DFT results

According to r2SCAN, Pd₅PtAg₄ (P4/mmm, no. 123) (remark: metallic, and in good metals electrons carry most of the heat) has a bulk over shear modulus of 3.13, a longitudinal sound speed of 4.23 km/s, a transverse sound speed of 2.00 km/s, a mean sound speed of 2.25 km/s, a Debye temperature of 267 K and a minimum lattice thermal conductivity of 0.73 W/(m K).
According to r2SCAN, NaIrF₆ (C2/m, no. 12) has an energy above hull of 5 meV/atom, a cohesive energy of 3.76 eV/atom, a density of 4.27 g/cm³ and a formation energy with spin-orbit coupling of -2.100 eV/atom.
At the r2SCAN+rVV10 level, ReBr2Cl3 (P-1) shows a magnetisation of 0.15 T and a spin polarisation at Fermi level of 100 %.
According to r2SCAN, SrAu₄Ga₄ (P4₂/nmc, no. 137) has an electrons per atom (filled shells, Au 5d) of 9.6, a band centre from the Fermi level (filled shells, Au 5d) of -5.18 eV, an electrons per atom (filled shells, Ga 4s) of 1.3, a band centre from the Fermi level (filled shells, Ga 4s) of -6.48 eV, an electrons per atom (filled shells, Ga 4p) of 2.4 and a band centre from the Fermi level (filled shells, Ga 4p) of -3.64 eV.